DFT results

At the vdW-DF3-opt2 level, TlKO (C2/m) shows a density of 6.21 g/cm³ and an energy above competing phases of -80 meV/atom.
At the r2SCAN meta-GGA level, IrLaO3 (Cmcm) shows a density of 10.05 g/cm³, an energy above competing phases of 93 meV/atom and a cohesive energy of 6.12 eV/atom.
At the r2SCAN meta-GGA level, Sn3Al3Yb2 (Pmmm) shows a density of 7.44 g/cm³, an energy above competing phases of 42 meV/atom, a cohesive energy of 3.44 eV/atom and a states at Fermi level of 0.55 per eV per atom.
At the r2SCAN+U level, AcCrSrO4 (I4mm) shows a density of 7.37 g/cm³ and an energy above competing phases of -4 meV/atom.
According to r2SCAN+rVV10, PaRbSe3 (Pnma) has a density of 5.71 g/cm³, an energy above competing phases of -21 meV/atom and a cohesive energy of 4.75 eV/atom.
According to r2SCAN meta-GGA, SnMgO3 (P-31c) has a density of 5.47 g/cm³ and a cohesive energy of 4.92 eV/atom.
At the r2SCAN meta-GGA level, Sn2V3Ti3 (R32) shows a density of 6.55 g/cm³, a cohesive energy of 4.54 eV/atom and a states at Fermi level of 0.95 per eV per atom.
At the r2SCAN meta-GGA level, Ti3N4 (P63/m) shows a density of 3.99 g/cm³ and a cohesive energy of 6.27 eV/atom.